We ran r2SCAN with HSE06 band edges on an In-for-Sn substitution in monoclinic BaSn₂O₃ [C2/c, monoclinic] (in the growth environment that most promotes this defect) and found that its formation energy with Fermi level at valence band top (charge +1) is 0.85 eV, its formation energy with Fermi level at valence band top (charge 0) is 0.68 eV and its formation energy with Fermi level at valence band top (charge -1) is 1.31 eV.
When double perovskite Ba₂CoWO₆(111) surface is calculated with r2SCAN (remark: may be polar), the surface energy is 1.23 J/m2.